Calculated properties

Q: What does DFT (PBEsol) give for tetragonal BiCuOSe in P4/nmm, #129?
A: The unit cell volume is 135.0 Å³, the number of formula units Z is 2 and the volume per atom is 16.87 Å³.

Task: estimate the r2SCAN+rVV10 result for BaMg2Sb2 in P-3m1.
Answer: unit cell volume (5 atoms) 160.7 Å³

Q: What does DFT (PBEsol) give for HfTa2C2 in Immm (remark: doubtful: it relaxed to a cell whose proportions differ from the given one's by over 8%)?
A: The unit cell volume is 134.5 Å³, the number of formula units Z is 2 and the volume per atom is 13.45 Å³.

Task: estimate the DFT (r2SCAN) result for SrPu(BO3)2 in R-3.
Answer: unit-cell volume (hexagonal axes) 397.5 Å³, number of formula units Z 3 and volume per atom 13.25 Å³

Task: estimate the hybrid DFT (HSE06) result for Ga2PSb in Cm.
Answer: unit cell volume 584.3 Å³ and number of formula units Z 6

Task: estimate the r2SCAN+rVV10 result for FrMnBr3 in P63/mmc (remark: not the ground state).
Answer: conventional cell volume 326.3 Å³, number of formula units Z 2 and volume per atom 32.63 Å³

Q: What does PET-OMat-S (machine-learned potential) give for hexagonal LaPt5 in P6/mmm, #191?
A: The unit cell volume (Z = 1) is 113.8 Å³ and the volume per atom is 18.97 Å³.

Q: What does DFT (r2SCAN) give for Ba2CdS2F2 in P-4m2?
A: The unit cell volume (7 atoms) is 163.2 Å³ and the volume per atom is 23.32 Å³.

Task: estimate the PET-OMAD-S (machine-learned potential) result for tetragonal TaMo in P4/nmm, #129.
Answer: unit-cell volume (4 atoms) 65.60 Å³

Task: estimate the r2SCAN+D3(BJ) result for triclinic NbSe2IBr in P-1, #2.
Answer: cell volume (Z = 2) 280.4 Å³ and volume per atom 28.04 Å³

Task: estimate the rVV10 result for triclinic PbClI in P-1, #2 (remark: doubtful: it relaxed to a cell whose proportions differ from the given one's by over 8%).
Answer: volume of the conventional unit cell (6 atoms) 215.7 Å³

Task: estimate the DFT (PBEsol) result for hexagonal LaBr3 in P63/m, #176.
Answer: volume of the conventional unit cell (Z = 2) 241.8 Å³

Q: What does DFT (PBEsol) give for MgGa2HfN4 in P2/m?
A: The unit cell volume is 81.44 Å³ and the number of atoms in the cell is 8.

Task: estimate the DFT (PBEsol) result for L12 TaCo3 in Pm-3m.
Answer: cell volume (Z = 1) 46.24 Å³ and volume per atom 11.56 Å³

Q: What does DFT (r2SCAN) give for orthorhombic ZnGaSnAs3 in Imm2, #44?
A: The unit cell volume (12 atoms) is 294.3 Å³.

Task: estimate the DFT (r2SCAN) result for Sr-åkermanite (Sr2MgSi2O7).
Answer: cell volume 331.7 Å³ and number of atoms in the cell 24

Q: What does r2SCANh give for monoclinic RbIn5S8 in C2/m, #12?
A: The unit cell volume (28 atoms) is 672.0 Å³.

Q: What does r2SCAN+rVV10 give for GaN?
A: The cell volume V is 45.20 Å³, the number of formula units Z is 2 and the volume per atom is 11.30 Å³.

Task: estimate the DFT (r2SCAN) result for delafossite LaCuO2 in R-3m.
Answer: conventional cell volume (hexagonal axes) 217.1 Å³ and number of atoms in the cell 12

Q: What does DFT-LDA give for CaO?
A: The volume of the unit cell is 104.5 Å³ and the number of formula units Z is 4.

Task: estimate the DFT (r2SCAN) result for tetragonal Ba2PbSrO4 in P4/mmm, #123.
Answer: volume of the unit cell 155.1 Å³, number of atoms in the cell 8 and volume per atom 19.39 Å³

Q: What does DFT (r2SCAN) give for tetragonal Nb21S8 in I4/m, #87?
A: The unit-cell volume is 955.3 Å³ and the number of formula units Z is 2.

Q: What does r2SCAN+rVV10 give for tetragonal Al2Te5 in I4/m, #87?
A: The unit cell volume is 445.6 Å³ and the number of formula units Z is 2.

Q: What does hybrid DFT (HSE06) give for cubic SnS2 in Fd-3m, #227?
A: The volume of the unit cell (Z = 16) is 1133 Å³.